Calculations on InMn₄Hf (#216) with r2SCAN yield a reflectance (450 nm) of 51 %, a reflectance (550 nm) of 57 %, a reflectance (633 nm) of 58 % and a reflectance (650 nm) of 58 %. With r2SCAN, we obtain for GaSc₆As₂S₃ (#12) a reflectance (450 nm) of 33 %, a reflectance (550 nm) of 38 %, a reflectance (633 nm) of 40 % and a reflectance (650 nm) of 39 %. Calculations on Al₂FeMn (#65) with r2SCAN yield a reflectance (450 nm) of 51 %, a reflectance (550 nm) of 53 %, a reflectance (633 nm) of 52 % and a reflectance (650 nm) of 52 %. Calculations on SnPt₂Rh₈ (#12) with r2SCAN yield a reflectance (450 nm) of 72 %, a reflectance (550 nm) of 76 %, a reflectance (633 nm) of 79 % and a reflectance (650 nm) of 79 %. Calculations on AlAu₆Ba₂Si (#71) with r2SCAN yield a reflectance (450 nm) of 40 %, a reflectance (550 nm) of 45 %, a reflectance (633 nm) of 53 % and a reflectance (650 nm) of 52 %. Calculations on AgCuBa₂N (#11) with r²SCAN+rVV10 yield a reflectance (450 nm) of 36 %, a reflectance (550 nm) of 42 %, a reflectance (633 nm) of 41 % and a reflectance (650 nm) of 41 %. With r2SCAN, we obtain for V2FeB2 (Immm) a reflectance (450 nm) of 50 %, a reflectance (550 nm) of 53 %, a reflectance (633 nm) of 55 % and a reflectance (650 nm) of 55 %. Calculations on Mg₄Sc₅ (#193) with r2SCAN yield a reflectance (450 nm) of 46 %, a reflectance (550 nm) of 54 %, a reflectance (633 nm) of 53 % and a reflectance (650 nm) of 52 %. With r2SCAN, we obtain for Mg3In2 (R-3m) a reflectance (450 nm) of 86 %, a reflectance (550 nm) of 83 %, a reflectance (633 nm) of 84 % and a reflectance (650 nm) of 84 %. Calculations on IrCoTiHf (#216) with r2SCAN yield a reflectance (450 nm) of 47 %, a reflectance (550 nm) of 47 %, a reflectance (633 nm) of 42 % and a reflectance (650 nm) of 43 %. Calculations on InPt₆Mg (#123) with r2SCAN yield a reflectance (450 nm) of 63 %, a reflectance (550 nm) of 69 %, a reflectance (633 nm) of 59 % and a reflectance (650 nm) of 58 %. Calculations on Pb₃NiHo₅ (#193) with r2SCAN yield a reflectance (450 nm) of 51 %, a reflectance (550 nm) of 44 %, a reflectance (633 nm) of 50 % and a reflectance (650 nm) of 50 %. With r2SCAN, we obtain for Pd₃Hf (#166) a reflectance (450 nm) of 59 %, a reflectance (550 nm) of 56 %, a reflectance (633 nm) of 53 % and a reflectance (650 nm) of 52 %. With r2SCAN, we obtain for AuPt₆Rh (#123) a reflectance (450 nm) of 69 %, a reflectance (550 nm) of 73 %, a reflectance (633 nm) of 75 % and a reflectance (650 nm) of 75 %. Calculations on PbEu2S3 (P-3m1) with r²SCAN+rVV10 yield a reflectance (450 nm) of 21 %, a reflectance (550 nm) of 21 %, a reflectance (633 nm) of 22 % and a reflectance (650 nm) of 22 %. Calculations on In₃Ba (#63) with r2SCAN yield a reflectance (450 nm) of 66 %, a reflectance (550 nm) of 67 %, a reflectance (633 nm) of 63 % and a reflectance (650 nm) of 62 %. With r2SCAN, we obtain for Nb₃Bi₂S₆ (#193) a reflectance (450 nm) of 39 %, a reflectance (550 nm) of 34 %, a reflectance (633 nm) of 38 % and a reflectance (650 nm) of 38 %. Calculations on Ni₂BaP₂ (#139) with r2SCAN yield a reflectance (450 nm) of 31 %, a reflectance (550 nm) of 28 %, a reflectance (633 nm) of 38 % and a reflectance (650 nm) of 41 %. Calculations on AlAu₁₂Cu₃ (#123) with r2SCAN yield a reflectance (450 nm) of 46 %, a reflectance (550 nm) of 58 %, a reflectance (633 nm) of 80 % and a reflectance (650 nm) of 83 %. Calculations on Ga₈Ir₃Tm₃ (#71) with r2SCAN yield a reflectance (450 nm) of 48 %, a reflectance (550 nm) of 51 %, a reflectance (633 nm) of 49 % and a reflectance (650 nm) of 48 %. Calculations on SnAuTe₃ (#2) with r²SCAN+rVV10 yield a reflectance (450 nm) of 51 %, a reflectance (550 nm) of 46 %, a reflectance (633 nm) of 45 % and a reflectance (650 nm) of 45 %. Calculations on PtCoSr₂N (#123) with r2SCAN yield a reflectance (450 nm) of 44 %, a reflectance (550 nm) of 47 %, a reflectance (633 nm) of 48 % and a reflectance (650 nm) of 48 %. With r2SCAN, we obtain for IrHf₄Si (#124) a reflectance (450 nm) of 46 %, a reflectance (550 nm) of 51 %, a reflectance (633 nm) of 55 % and a reflectance (650 nm) of 55 %. Calculations on Zn₆Cr (#225) with r2SCAN yield a reflectance (450 nm) of 63 %, a reflectance (550 nm) of 61 %, a reflectance (633 nm) of 62 % and a reflectance (650 nm) of 61 %.